1. rhombohedral indium(II) sulfide in R3m, P-for-S substitution (PS), at (0, 0, 0.29), Wyckoff 3a: r²SCAN+rVV10 with HSE06 band edges unpaired electrons (charge 0) 1, unpaired electrons (charge -1) 0.00
2. rhombohedral Cd<sub>3</sub>HgCl<sub>8</sub> in R-3m, Cd self-interstitial (Cd<sub>i</sub>): r²SCAN+rVV10 with HSE06 band edges unpaired electrons (charge +2) 0.00, unpaired electrons (charge +1) 1, unpaired electrons (charge 0) 0.00
3. InAl2P3 in Cc, In vacancy: r²SCAN with HSE06 band edges (remark: further charges may be stable) unpaired electrons (charge +1) 0.00, unpaired electrons (charge -2) 1, unpaired electrons (charge -3) 0.00
4. monoclinic Y<sub>2</sub>K<sub>5</sub>Si<sub>4</sub>O<sub>13</sub>F in P2<sub>1</sub>/m, Zr-for-Y substitution (ZrY), 2e (0.83, 0.25, 0.61): r²SCAN with HSE06 band edges (remark: further charges may be stable) unpaired electrons (charge +1) 0.00, unpaired electrons (charge 0) 1